Simulation summary

[r2SCAN] AgK2SbO4 (I-4, #82), +1% biaxial strain in the (001) plane: lowest q = 0 optical phonon frequency ν_opt (minus sign if imaginary) = -27.14 cm^-1
[HSE06] AlIn3SbAs3 (Pmm2, #25), at 2 GPa: lowest q = 0 optical phonon frequency ν_opt (minus sign if imaginary) = 45.05 cm^-1
[r2SCAN] SnTe3 (P4/mmm, #123) (remark: doubtful): lowest q = 0 optical phonon frequency ν_opt (minus sign if imaginary) = 12.44 cm^-1
[r2SCAN] Ni3S (Cmcm, #63): lowest q = 0 optical phonon frequency ν_opt (minus sign if imaginary) = 81.34 cm^-1
[rVV10] HfZrS2Te2 (Cm), -1% biaxial strain in the (100) plane: lowest q = 0 optical phonon frequency ν_opt (minus sign if imaginary) = 61.28 cm^-1
[PET-OMAD-S+D3(BJ) (machine-learned potential)] TiHf2S5Se (Cm, #8), +3% uniaxial strain along [100]: lowest q = 0 optical phonon frequency ν_opt (minus sign if imaginary) = 57.16 cm^-1
[PBEsol] BaCu2HfS4 (I222), +2.4% uniaxial strain along [100], other dimensions held: lowest q = 0 optical phonon frequency ν_opt (minus sign if imaginary) = -25.72 cm^-1, one-third of the trace of the high-frequency dielectric tensor = 6.964, zero-frequency electronic refractive index (directional average) = 2.639
[PBEsol] Sn2ZnHgSb4 (I-4, #82), +3% shear strain between [110] and [001]: lowest q = 0 optical phonon frequency ν_opt (minus sign if imaginary) = 30.37 cm^-1
[PBEsol] PtBaN (P42/mmc, #131): lowest q = 0 optical phonon frequency ν_opt (minus sign if imaginary) = 56.15 cm^-1
[r2SCAN] HfSc2N3 (P-3m1, #164): lowest q = 0 optical phonon frequency ν_opt (minus sign if imaginary) = 139.3 cm^-1
[PBEsol] KLi2NaI4 (I-42m, #121): lowest q = 0 optical phonon frequency ν_opt (minus sign if imaginary) = 32.08 cm^-1, one-third of the trace of the high-frequency dielectric tensor = 2.834, zero-frequency electronic refractive index (directional average) = 1.683, refractive index difference n_e − n_o = -0.017
[r2SCAN] GaAgRhCa2 (Imm2, #44): lowest q = 0 optical phonon frequency ν_opt (minus sign if imaginary) = 86.84 cm^-1
[PBEsol] Sc2MgO (R3m, #160): lowest q = 0 optical phonon frequency ν_opt (minus sign if imaginary) = 112.2 cm^-1
[r2SCAN] PdAg5 (Cmmm), +1.6% biaxial strain in the (100) plane: lowest q = 0 optical phonon frequency ν_opt (minus sign if imaginary) = 86.82 cm^-1
[PBEsol] dibarium stannate (Fddd, #70): lowest q = 0 optical phonon frequency ν_opt (minus sign if imaginary) = 46.06 cm^-1, one-third of the trace of the high-frequency dielectric tensor = 3.691, zero-frequency electronic refractive index (directional average) = 1.921
[r2SCAN] pyrite-type SiO2 (Pa-3): lowest q = 0 optical phonon frequency ν_opt (minus sign if imaginary) = 344.8 cm^-1, one-third of the trace of the high-frequency dielectric tensor = 3.736, zero-frequency electronic refractive index (directional average) = 1.933, refractive index difference n_e − n_o = 0.000; vs observed: SiO2 (amorphous, fused quartz): refractive index = 1.46 (visible); SiO2 (phase not stated): electronic permittivity = 2.37; SiO2 (quartz (amethyst), P3121): size of the birefringence = 0.009 (single crystal)
[r²SCAN+D3(BJ)] HfSSe (P3m1), at 0.5 GPa: lowest q = 0 optical phonon frequency ν_opt (minus sign if imaginary) = 20.05 cm^-1
[PET-OMAD-S (machine-learned potential)] Pb4SnSe3Te2 (R3m): lowest q = 0 optical phonon frequency ν_opt (minus sign if imaginary) = 26.39 cm^-1
[SevenNet-l3i5+D3(BJ) (machine-learned potential)] Zr2SrBaO6 (Imm2, #44): lowest q = 0 optical phonon frequency ν_opt (minus sign if imaginary) = -28.03 cm^-1
[PBEsol] A15 SnV3, -1.5% uniaxial strain along [110], other dimensions held: lowest q = 0 optical phonon frequency ν_opt (minus sign if imaginary) = 92.53 cm^-1
[LDA] NiAsSe (Pmn21, #31): lowest q = 0 optical phonon frequency ν_opt (minus sign if imaginary) = 109.2 cm^-1
[LDA] TiCu2Ga (P4/mmm): lowest q = 0 optical phonon frequency ν_opt (minus sign if imaginary) = 129.0 cm^-1
[Stillinger-Weber (force field)] Cd4HgS2Te3 (R3m, #160): lowest q = 0 optical phonon frequency ν_opt (minus sign if imaginary) = 31.32 cm^-1
[PBEsol] Co2NiAl3 (C2/m), -1.5% biaxial strain in the (001) plane: lowest q = 0 optical phonon frequency ν_opt (minus sign if imaginary) = 172.2 cm^-1
[r2SCAN] Pd2MgSr (R-3m, #166): lowest q = 0 optical phonon frequency ν_opt (minus sign if imaginary) = 80.78 cm^-1, phonon-limited basal-plane resistivity at room temperature = 7.941 uOhm cm, ρ_ph(300 K) along c = 24.74 uOhm cm, electron-phonon coupling strength λ = 0.256, electron mean free path λ (300 K) = 14.31 nm
[r2SCAN] In3PtLa (I4mm, #107), +2% biaxial strain in the (001) plane, other dimensions held: lowest q = 0 optical phonon frequency ν_opt (minus sign if imaginary) = 23.16 cm^-1
[EAM (force field)] AlPt4Ti (Cmmm, #65), +3% biaxial strain in the (001) plane (remark: doubtful: it relaxed to a cell whose proportions differ from the given one's by over 8%): lowest q = 0 optical phonon frequency ν_opt (minus sign if imaginary) = 55.26 cm^-1
[r2SCAN] MgCN2 (R-3m), +3% uniaxial strain along [0001]: lowest q = 0 optical phonon frequency ν_opt (minus sign if imaginary) = 250.4 cm^-1, lattice thermal conductivity at room temperature, averaged over x, y and z = 25.63 W/m-K, κ_ph(300 K) perpendicular to the c axis = 22.65 W/m-K, mean κ_lat of the monoisotopic crystal at room temperature = 26.77 W/m-K
[SevenNet-0 (machine-learned potential)] TaLaMg2O6 (R-3, #148): lowest q = 0 optical phonon frequency ν_opt (minus sign if imaginary) = 89.08 cm^-1
[PBEsol] La4Se3SCl4 (Pm), -1.2% biaxial strain in the (001) plane: lowest q = 0 optical phonon frequency ν_opt (minus sign if imaginary) = 64.31 cm^-1
[PBEsol] AuBa2As (R-3m, #166): lowest q = 0 optical phonon frequency ν_opt (minus sign if imaginary) = 57.38 cm^-1, lattice thermal conductivity at room temperature, averaged over x, y and z = 1.168 W/m-K, κ_ph(300 K) perpendicular to the c axis = 1.226 W/m-K, lattice thermal conductivity parallel to c (300 K) = 1.052 W/m-K, mean κ_lat of the monoisotopic crystal at room temperature = 1.169 W/m-K
[MACE-MPA-0 (machine-learned potential)] ZrRu2Sn (Fm-3m), -1% biaxial strain in the (001) plane: lowest q = 0 optical phonon frequency ν_opt (minus sign if imaginary) = 194.0 cm^-1